When spinel MgLu2S4 is calculated with PBEsol, the volume of the conventional unit cell (56 atoms) is 1281 Å³ and the volume per atom is 22.87 Å³.